Calculated properties

## Ga₃PAs₂ (Cmc2₁)
B3LYP results
calculated band gap: 2.1 eV

## RuHfBa₂O₆ (Fm3̄m)
DFT-r2SCAN results
calculated band gap: 0.0 eV

## tetragonal TiPbO₃ (P4mm), +3% biaxial strain parallel to (100), zero out-of-plane strain
DFT-PBEsol results
calculated band gap: 1.8 eV

## CaPdB₂O₆ (R3̄)
DFT-HSE06 results
calculated band gap: 3.4 eV